DFT results

r²SCAN gives orthorhombic strontium nickel phosphide (SrNi5P2) in Immm an ε2^inter(3 eV) of 7.8 and an ε2^inter(5 eV) of 5.3.